r2SCAN+rVV10 run on trigonal tin(II) bromide [P3̄m1, #164] finished: conventional cell volume = 101.3 Å³, number of atoms in the cell = 3
r2SCAN+rVV10 run on monoclinic AlBrCl [C2/m, #12] finished: conventional cell volume = 348.4 Å³, number of atoms in the cell = 12
PET-OMat-S (machine-learned potential) run on monoclinic MgZn₃O₄ [Pm, #6] finished: conventional cell volume = 98.88 Å³, number of atoms in the cell = 8, volume per atom = 12.36 Å³
SevenNet-0+D3(BJ) (machine-learned potential) run on rhombohedral Bi₂Te₂Se [R3̄m, #166] finished: conventional cell volume (hexagonal axes, Z = 3) = 474.9 Å³
PBEsol run on rhombohedral Fe₄CoGa₂ [R3̄m, #166] finished: conventional cell volume (hexagonal axes) = 239.6 Å³, number of atoms in the cell = 21
r2SCAN run on monoclinic CaB₃N₄H [P2₁/c, #14] finished: conventional cell volume = 377.6 Å³, number of atoms in the cell = 36
HSE06 run on hexagonal Ru₇Ge₃Si [P6̄m2, #187] (remark: doubtful) finished: conventional cell volume = 161.2 Å³, number of atoms in the cell = 11
GFN1-xTB (tight binding) run on monoclinic GaAl₃P₂As₂ [C2, #5] finished: conventional cell volume = 697.6 Å³, number of formula units Z = 4
r2SCAN run on rhombohedral AuCd₅Ga₄ [R3̄m, #166] finished: conventional cell volume (hexagonal axes) = 598.9 Å³, number of atoms in the cell = 30, volume per atom = 19.96 Å³
PBEsol run on palladium finished: conventional cell volume (4 atoms) = 58.35 Å³
PET-OMat-S (machine-learned potential) run on thiospinel CuRh₂S₄ finished: conventional cell volume (Z = 8) = 957.8 Å³, volume per atom = 17.10 Å³
HSEsol run on hexagonal Li₆AsSb [P6̄m2, #187] finished: conventional cell volume = 139.2 Å³, number of formula units Z = 1, volume per atom = 17.40 Å³